First-principles data

[MACE-MPA-0+D3(BJ) (machine-learned potential)] alpha-quartz SiO2: cell volume = 113.9 Å³, number of formula units Z = 3